Computed values

compound	space group	theory	abs. cross section per particle volume (small sphere in water, 400–700 nm) [μm²/μm³]	abs. cross section per particle volume (small sphere in water, 700–1350 nm) [μm²/μm³]
orthorhombic U2CoC2H	Immm, No. 71	DFT (r2SCAN)	13	5.9
rhombohedral Ba2Zn15In2	R-3m, No. 166	DFT (r2SCAN)	8.1	2.5